{"formula": "LaAu2Zn3", "sg": "P6/mmm", "case": "on the lattice of LaRh2Zn3", "xc": "r2SCAN", "phonon-induced electrical resistivity parallel to the basal plane at 300 K [μΩ·cm]": 35.95, "c-axis resistivity due to electron-phonon scattering at 300 K [μΩ·cm]": 16.98, "λep": 1.001, "mean free path of electrons at 300 K [nm]": 4.958}
{"formula": "WRuAl2", "sg": "I4/mmm", "case": "on the lattice of WRuNi2", "xc": "r2SCAN", "phonon-induced electrical resistivity parallel to the basal plane at 300 K [μΩ·cm]": 12.02, "c-axis resistivity due to electron-phonon scattering at 300 K [μΩ·cm]": 11.55, "λep": 0.608, "mean free path of electrons at 300 K [nm]": 6.205}
{"formula": "Sc2AuAl3", "sg": "R-3m", "xc": "r2SCAN", "phonon-induced electrical resistivity parallel to the basal plane at 300 K [μΩ·cm]": 22.54, "c-axis resistivity due to electron-phonon scattering at 300 K [μΩ·cm]": 14.63, "λep": 0.381, "mean free path of electrons at 300 K [nm]": 5.816}
{"formula": "Mg4TiAg", "sg": "P4/mmm", "xc": "PBEsol", "remark": "doubtful", "phonon-induced electrical resistivity parallel to the basal plane at 300 K [μΩ·cm]": 15.41, "c-axis resistivity due to electron-phonon scattering at 300 K [μΩ·cm]": 52.09, "λep": 0.321, "mean free path of electrons at 300 K [nm]": 8.645}
{"formula": "Hf4AsGaN2", "sg": "P-6m2", "xc": "r2SCAN", "phonon-induced electrical resistivity parallel to the basal plane at 300 K [μΩ·cm]": 38.92, "c-axis resistivity due to electron-phonon scattering at 300 K [μΩ·cm]": 80.62, "λep": 0.592, "mean free path of electrons at 300 K [nm]": 4.708}
{"formula": "NbTi5C3N3", "sg": "P4mm", "xc": "r2SCAN", "phonon-induced electrical resistivity parallel to the basal plane at 300 K [μΩ·cm]": 23.71, "c-axis resistivity due to electron-phonon scattering at 300 K [μΩ·cm]": 29.52, "λep": 0.686, "mean free path of electrons at 300 K [nm]": 4.299}
{"formula": "BaSrCu2Ga2", "sg": "P-3m1", "case": "on the lattice of BaSrPd2Ga2", "xc": "r2SCAN", "phonon-induced electrical resistivity parallel to the basal plane at 300 K [μΩ·cm]": 31.84, "c-axis resistivity due to electron-phonon scattering at 300 K [μΩ·cm]": 77.18, "λep": 0.651, "mean free path of electrons at 300 K [nm]": 3.734}
{"formula": "Mg2B", "sg": "P-3m1", "xc": "r2SCAN", "phonon-induced electrical resistivity parallel to the basal plane at 300 K [μΩ·cm]": 5.362, "c-axis resistivity due to electron-phonon scattering at 300 K [μΩ·cm]": 9.068, "λep": 0.259, "mean free path of electrons at 300 K [nm]": 22.53}